ferroelectric orthorhombic HfO₂, Ti–vacancy defect pair (Ti_Hf–Vac_Hf); HSE06 (remark: Ti_Hf–v_Hf(-4) may not be converged; Ti_Hf–v_Hf can rearrange into a lower defect); net spin moment (charge -4) 0 μB
wurtzite GaN (space group P6₃mc, no. 186), Be–F defect pair (Be_Ga–Fᵢ); HSE06 (remark: Be_Ga–F_i(+1) can rearrange into a lower defect; Be_Ga–F_i can rearrange into a lower defect); net spin moment (charge +1) 1 μB
diamond cubic Si (space group Fd3̄m, no. 227), As–Si defect pair (As_Si–Siᵢ); HSE06; net spin moment (charge +3) 0 μB; net spin moment (charge +1) 0 μB
zinc-blende InP, N–Si defect pair (N_P–Si_In); HSE06; net spin moment (charge +1) 0 μB
c-In₂O₃, C–H defect pair (C_O–Hᵢ); HSE06 (remark: C_O–H_i(+7) may not be converged); net spin moment (charge +7) 0 μB
monoclinic ZrO₂ (space group P2₁/c, no. 14), Hf–Sc defect pair (Hf_Zr–Sc_Zr); HSE06; net spin moment (charge +2) 3 μB; net spin moment (charge 0) 1 μB; net spin moment (charge -1) 0 μB
ordered Hf₀.₅Zr₀.₅O₂ (space group Pc, no. 7), Sr–Sr defect pair (Sr_Hf–Sr_Hf), an ordered alloy; HSE06 (remark: the host may rearrange around Sr_Hf–Sr_Hf(0)); net spin moment (charge 0) 0 μB